DFT results

According to r²SCAN, SrSbAsO6 (P312) has a NN As–O separation of 1.85 Å, a NN Sb–O separation of 1.99 Å and a NN Sr–O separation of 2.54 Å.
According to r2SCAN+rVV10, Co1 Pt1 Te4 (C2/m, monoclinic) has a 3d-projected electron count per Co site in the occupied bands of 8.0, a DOS-weighted average of E − E<sub>F</sub> over occupied Co 3d states of -1.65 eV, a 5d-projected electron count per Pt site in the occupied bands of 8.9, a DOS-weighted average of E − E<sub>F</sub> over occupied Pt 5d states of -4.10 eV, a 5s-projected electron count per Te site in the occupied bands of 1.9 and a DOS-weighted average of E − E<sub>F</sub> over occupied Te 5s states of -11.65 eV.